Simulation summary

Calculations on WOBrCl (C2/m) with r2SCAN+rVV10 yield a volume of 20.1 Å³/atom.
With GW (G₀W₀@PBE), we obtain for RbSnAs (P63mc) (remark: doubtful: the step to a band edge, which was taken from another method's bands, may not hold here) a theoretical band gap of 0.42 eV.
With GGA-PBE, we obtain for the (11-20) surface of hcp Hf (P63/mmc) (8.0 Å film) a work function of 3.16 eV. In experiments on Hf (P63/mmc), the work function is 3.53 eV (thermionic).
Calculations on Al3PAs2 (I-4m2) with PET-OMAD-S (machine-learned potential) (remark: without LO-TO splitting) yield a highest zone-center phonon frequency of 419 cm-1.
Calculations on delafossite CuAlO2 (R-3m) with r2SCANh yield a net magnetic moment of 0.00 μB/atom.
With r2SCAN, of the electrons alone, we obtain for montroydite (HgO) a birefringence of 0.432 and a refractive index of 2.394. As measured, it has a size of the birefringence of 0.28 (montroydite, at 671 nm, greatest minus least index, Li light) and a refractive index of 2.5 (montroydite, at 589 nm).
Calculations on MnCrSbO6 (P42nm) with r²SCAN yield a density of 5.86 g/cm³, an energy above competing phases of 6 meV/atom and a cohesive energy of 4.89 eV/atom.
With r2SCAN+U+rVV10, we obtain for FeTiCl4 (C2/m) a density of 3.06 g/cm³ and an energy above competing phases of 24 meV/atom.